HSE06 gives MoW2RbO8 in P-3m1 a calculated E_gap of 2.74 eV.
HSE06 predicts that Cs2OsO2F4 in I4/mmm has a calculated E_gap of 3.16 eV.
MS-PBEl gives Sn2CuNiPd4 in Pmmm (under +4.5% shear between [010] and [001]) a calculated E_gap of 0.00 eV.
PBEsol predicts that Al6AsSb5 in P3m1 has a calculated E_gap of 0.42 eV.